Computed values

According to r2SCAN+U+rVV10 shifted to the HSE06 gap, CrBr2Cl (No. 12) has a threshold energy for direct absorption of 1 per micrometer of 3.24 eV, a calculated absorption onset relative to the band gap of 0.24 eV, a threshold energy for direct absorption of 10 per micrometer of 3.42 eV, a 589 nm absorption coefficient due to k-conserving transitions of 0.00 per μm and a theoretical maximum power conversion efficiency of a 0.5 μm thick solar cell from direct absorption of 2.5 %. At the r2SCAN level, the (101) surface of Nb6MoMn (I4/mmm) (ending in Nb over Mo) shows an electron work function of 4.0 eV.